## triclinic BaAg2PuCl8 (space group No. 2)
r2SCAN+U results
convex hull distance ΔE_hull: 53 meV per atom
ρ_calc: 4.08 g/cc